Simulation summary

| Formula | Space group | Theory | Result |
|---|---|---|---|
| rock-salt LiCl | - | PBE | unit cell volume (8 atoms) 136.5 Å³ |
| CoTiGe | Pnma, #62 | PET-OMat-S (machine-learned potential) | volume of the unit cell 166.6 Å³; number of formula units Z 4 |
| ZnHg$_2$S$_3$ | Cmc2$_1$, #36 | r2SCAN | unit cell volume 566.9 Å³; number of formula units Z 4; volume per atom 23.62 Å³ |
| GaAs | - | LAK | unit cell volume (Z = 4) 190.8 Å³ |
| Sn$_2$Sc$_6$C | P$\bar{3}$m1, #164 | r2SCAN | conventional cell volume (9 atoms) 186.8 Å³ |
| Pd$_5$HfSi | Cmmm, #65 | PET-OMAD-S (machine-learned potential) | cell volume V (Z = 2) 213.8 Å³ |
| Mg2CdZn2Se5 | Imm2 | r2SCAN+D3(BJ)-ATM | volume of the conventional unit cell 499.5 Å³; number of atoms in the cell 20 |
| SnSrO | P$\bar{1}$, #2 | r2SCAN | volume of the unit cell (72 atoms) 1714 Å³ |
| AlNi$_{14}$Mn | P4/mmm, #123 | r2SCAN | cell volume V (16 atoms) 173.0 Å³ |
| PtLa$_2$Ge$_2$ | P4/mbm, #127 | r2SCAN | conventional cell volume 226.1 Å³; number of formula units Z 2; volume per atom 22.61 Å³ |
| Y$_2$Sr$_2$O$_5$ | P$\bar{3}$m1, #164 | r2SCAN | volume of the conventional unit cell 149.1 Å³; number of atoms in the cell 9 |
| ZrV2NiSi2 | R-3m | PBEsol | unit-cell volume (hexagonal axes, 18 atoms) 292.5 Å³ |